Simulation summary

* TiO2–InP interface: dielectric-dependent PBE0 (remark: a learned potential made the glass; this method failed its lab check) calculated Eg of the dielectric 4.661 eV
* Al0.5Zr0.5O1.07N0.46–GaN interface: dielectric-dependent PBE0 (remark: a learned potential made the glass) calculated Eg of the dielectric 4.397 eV